Computed values

[DFT (PBE)] Li3TaSe4 (No. 215): conventional cell volume (Z = 1) = 251.3 Å³
[r2SCAN+rVV10] Ba2Mn3As3F (No. 129): cell volume (Z = 2) = 401.0 Å³
[vdW-DF-cx] YScTl2Te4 (P2/m): volume of the conventional unit cell (Z = 1) = 260.2 Å³, volume per atom = 32.53 Å³
[r2SCAN+rVV10] KLiTe2 (No. 119): volume of the conventional unit cell = 255.9 Å³, number of atoms in the cell = 8, volume per atom = 31.99 Å³
[PBEsol+D3(BJ)] InGa2AlAs4 (No. 111): cell volume = 186.6 Å³, number of atoms in the cell = 8
[r2SCAN meta-GGA] InGaO3 (No. 73): cell volume = 918.4 Å³, number of atoms in the cell = 80, volume per atom = 11.48 Å³
[r2SCAN+D3(BJ)] ScZrCuZn (No. 99): volume of the conventional unit cell (4 atoms) = 69.75 Å³
[WC] LiCuBi2O6 (No. 155): conventional cell volume (hexagonal axes, 30 atoms) = 384.9 Å³
[DFT (PBE)] HfMn2Ru9 (No. 160): conventional cell volume (hexagonal axes) = 505.1 Å³, number of formula units Z = 3
[EAM (force field)] FeCo2 (C2/m): volume of the unit cell = 135.2 Å³, number of formula units Z = 4
[r2SCAN meta-GGA] V3Ni (No. 223): unit cell volume (8 atoms) = 99.62 Å³
[optPBE-vdW] black elemental phosphorus (No. 64): cell volume = 165.6 Å³, number of atoms in the cell = 8, volume per atom = 20.70 Å³